First-principles data

r2SCAN+rVV10 gives Zn3In20SnO32 (P-43m) a net magnetic moment of 0.00 μB per formula unit.

PBE predicts that Zr2FeCoSb2 (P-4m2) has a magnetic moment of 0.99 μB/formula unit.